Computed values

Task: estimate the r2SCAN+U+rVV10 and HSE06 result for V(BF4)2 (space group C2/m).
Answer: highest polar longitudinal frequency 1330 cm-1

Q: What does DFT-r2SCAN give for Ba4Mg(CN2)4F2 (space group P21/c)?
A: The highest polar longitudinal frequency is 2135 cm-1.

Q: What does r2SCAN and r2SCAN+rVV10 give for BaAsSe3 (space group P21/c)?
A: The highest polar longitudinal frequency is 324 cm-1.

Q: What does r2SCAN and r2SCAN+rVV10 give for C6H5O3PSn (space group Cc)?
A: The highest polar longitudinal frequency is 3185 cm-1.

Task: estimate the r2SCAN+U and HSE06 result for paraelectric hexagonal YMnO3 (space group P63/mmc).
Answer: highest polar longitudinal frequency 780 cm-1

Task: estimate the DFT-r2SCAN result for ordered Ga0.75Al0.25N (space group Cm).
Answer: highest polar longitudinal frequency 796 cm-1

Task: estimate the r2SCAN and r2SCAN+rVV10 result for Rb2AgBr3 (space group Pnma).
Answer: highest polar longitudinal frequency 150 cm-1

Q: What does r2SCAN+U and HSE06 give for LaMn2O5 (space group Pbam)?
A: The highest polar longitudinal frequency is 706 cm-1.

Q: What does r2SCAN+U and HSE06 give for Fe(TeO3)F (space group P21/c)?
A: The highest polar longitudinal frequency is 794 cm-1.